Computed values

Within r2SCAN+D4, hexagonal ScI₃ [P6₃/mmc] is found to have a total spin moment of 0.00 μB per formula unit.
trigonal LaVO₄ [P3₁21] was studied in r²SCAN, where its total spin moment equals 0.00 μB per formula unit.
cubic GdBe₁₃ [Fm3̄c] was studied in r²SCAN, where its total spin moment equals 0.00 μB per formula unit.
Within r2SCAN+rVV10, trigonal LaAlSi₂ [P3̄m1] is found to have a total spin moment of 0.00 μB per formula unit.
Within HSE06+D3(BJ), Ta2SnVS8 [Pmm2] (remark: doubtful; another spin order may be lower) is found to have a total spin moment of 1.52 μB per formula unit.
Within r2SCAN+rVV10, orthorhombic Y₆Cu₂Ag [Immm] is found to have a total spin moment of 0.00 μB per formula unit.
Within HSE, orthorhombic FePt₅ [Cmmm] is found to have a total spin moment of 5.81 μB per formula unit.
Within r²SCAN, MnFe2Al3 [P4/mmm] (remark: doubtful: it relaxed to a cell whose proportions differ from the given one's by over 8%) is found to have a total spin moment of 7.45 μB per formula unit.
BaOsF6 [R-3m] was studied in SCAN+rVV10 (remark: another spin order may be lower), where its total spin moment equals 2.0 μB per formula unit.
Within GGA-PBE, Lu4Mn7Ge6 [Im-3m] (remark: another spin order may be lower) is found to have a total spin moment of 10.27 μB per formula unit.
Within r²SCAN, RuSiAt [P21/c] is found to have a total spin moment of 0.00 μB per formula unit.
Within r²SCAN, orthorhombic GdPdAl [Pnma] is found to have a total spin moment of 0.00 μB per formula unit.